DFT results

AlB2-type ScB2; PBEsol+SOC; unit-cell volume (3 atoms): 29.57 Å³; volume per atom: 9.856 Å³
tetragonal Cd5TeSe4 (I-4m2, no. 119); r2SCAN meta-GGA; volume of the conventional unit cell: 601.0 Å³; number of formula units Z: 2
triclinic Ti2Ta4Nb (P-1, no. 2); DFT (PBEsol); cell volume: 121.2 Å³; number of formula units Z: 1
tetragonal ZrSe2 (P4_2/nmc, no. 137); MACE-MPA-0 (machine-learned potential); cell volume (6 atoms): 146.0 Å³
Sr2MoNbO6 (P4/mmm); PET-OMat-S (machine-learned potential); cell volume (10 atoms): 136.9 Å³; volume per atom: 13.69 Å³
Pt5Ge2 (C2/c); PET-MAD-S 1.6 (machine-learned potential) (remark: doubtful); cell volume V (28 atoms): 448.0 Å³; volume per atom: 16.00 Å³
ThSe (Fm-3m); r2SCAN+rVV10; volume of the unit cell: 207.7 Å³; number of atoms in the cell: 8
trigonal Pb2Sb2O5 (P-3m1, no. 164); DFT-LDA; cell volume V (Z = 1): 142.1 Å³
MnSc2Se4 (Cmmm); r2SCAN+rVV10; volume of the unit cell (14 atoms): 311.5 Å³
hexagonal Hf2Fe3Ru (P6_3/mmc, no. 194); r2SCAN meta-GGA; unit cell volume: 179.2 Å³; number of formula units Z: 2; volume per atom: 14.93 Å³
monoclinic FrReBr6 (C2/c, no. 15); r2SCAN+rVV10; cell volume V (32 atoms): 1018 Å³
rhombohedral Na2EuScO4 (R-3m, no. 166); r2SCAN meta-GGA; volume of the conventional unit cell (hexagonal axes): 313.4 Å³; number of formula units Z: 3
orthorhombic RaPb2TeSe2 (Cmcm, no. 63); r2SCAN+rVV10; cell volume V: 806.2 Å³; number of atoms in the cell: 24
rhombohedral LiTi3C2O2 (R-3m, no. 166); r2SCAN meta-GGA; volume of the conventional unit cell (hexagonal axes, 24 atoms): 231.1 Å³
monoclinic Sc2OsSi2 (C2/m, no. 12); r2SCAN meta-GGA; unit-cell volume: 344.8 Å³; number of formula units Z: 4
orthorhombic Rb3AgI2 (Immm, no. 71); r2SCAN meta-GGA; volume of the conventional unit cell: 599.2 Å³; number of formula units Z: 2